Si0.69Sr0.18Y0.13O1.627N0.086 glass; DFT-r2SCAN (remark: a learned potential made the glass); energy of formation per atom -3.010 eV/atom
Si0.71Sc0.29O1.565N0.193 glass; DFT-r2SCAN (remark: a learned potential made the glass); energy of formation per atom -2.859 eV/atom